DFT (r2SCAN) gives InZn4Ag5 (P4/mmm, #123) a N(E_F) of 0.23 per eV per atom.
DFT (r2SCAN) predicts that YGe3 (Cmcm, #63) has a N(E_F) of 0.30 per eV per atom.
DFT (r2SCAN) predicts that Ag2Al (Pnma) has a N(E_F) of 0.25 per eV per atom.
DFT (r2SCAN) predicts that C14 Laves phase Fe2Ti has a N(E_F) of 0.51 per eV per atom.
DFT (r2SCAN) gives ZnPt3Ba4 (Pmm2, #25) a N(E_F) of 0.50 per eV per atom.
DFT (r2SCAN) predicts that Ca5Ge5Si2 (C2/m, #12) has a N(E_F) of 0.39 per eV per atom.
DFT (r2SCAN) gives Cu2IrSc3 (P-3m1, #164) a N(E_F) of 0.59 per eV per atom.
DFT (r2SCAN) predicts that MoRuRhIr (Pmmm) has a N(E_F) of 0.56 per eV per atom.
DFT (r2SCAN) predicts that IrV12Si3 (Pmmm, #47) has a N(E_F) of 0.96 per eV per atom.
DFT (r2SCAN) gives BaCaMgIn (F-43m) a N(E_F) of 0.72 per eV per atom.
r2SCAN+rVV10 gives ordered Sr0.5Ca0.5Bi2 (Pm, #6) a N(E_F) of 0.26 per eV per atom.
DFT (r2SCAN) gives PdNi2Fe3 (Cmmm, #65) a N(E_F) of 0.55 per eV per atom.
DFT (r2SCAN) gives In3Zn2Ba3 (Cmcm, #63) a N(E_F) of 0.67 per eV per atom.
DFT (r2SCAN) gives Ta2Sn (I4/mmm) a N(E_F) of 0.37 per eV per atom.
DFT (r2SCAN) gives GaPt3Ti (C2/c, #15) a N(E_F) of 0.38 per eV per atom.
DFT (r2SCAN) predicts that GaPdCoTi (F-43m, #216) has a N(E_F) of 0.38 per eV per atom.
DFT (r2SCAN) gives In5Rh2Ba (Immm, #71) a N(E_F) of 0.50 per eV per atom.
r2SCAN+rVV10 gives Sb2I2F11 (C2) a N(E_F) of 0.18 per eV per atom.
DFT (r2SCAN) predicts that Sn3GaNi4Y2 (P-4m2, #115) has a N(E_F) of 0.59 per eV per atom.
DFT (r2SCAN) predicts that Y3O (R-3c) has a N(E_F) of 0.81 per eV per atom.
r2SCAN+rVV10 predicts that Bi2ZnCa2 (Ibam, #72) has a N(E_F) of 0.066 per eV per atom.
DFT (r2SCAN) predicts that AlWMn2 (Fm-3m, #225) has a N(E_F) of 0.38 per eV per atom.
DFT (r2SCAN) gives Al9Cu2Sr3 (Immm, #71) a N(E_F) of 0.36 per eV per atom.
DFT (r2SCAN) predicts that GaCo5Ti2B2 (P4/mbm, #127) has a N(E_F) of 0.40 per eV per atom.
DFT (r2SCAN) gives In4PtRh (P4/mmm, #123) a N(E_F) of 0.41 per eV per atom.
r2SCAN+rVV10 predicts that Ba2Ni2Ir (R-3m) has a N(E_F) of 0.53 per eV per atom.
r2SCAN+rVV10 gives BaGaBi3 (Pmn21) a N(E_F) of 0.51 per eV per atom.
DFT (r2SCAN) gives Ir2Hf3Y (Pmc21, #26) a N(E_F) of 0.80 per eV per atom.
DFT (r2SCAN) gives SnRh8Y3 (R3m, #160) a N(E_F) of 0.71 per eV per atom.
DFT (r2SCAN) gives VMnLi2Se4 (P2/m, #10) a N(E_F) of 0.33 per eV per atom.
DFT (r2SCAN) predicts that Mg3PdGa3 (C2/m) has a N(E_F) of 0.25 per eV per atom.
DFT (r2SCAN) predicts that Bi2CuSc (P4/nmm, #129) has a N(E_F) of 0.32 per eV per atom.